Simulation summary

| compound | space group | theory | bulk modulus [GPa] |
|---|---|---|---|
| Pr6N3S4Br | Pnma, no. 62 | r2SCAN | 76 |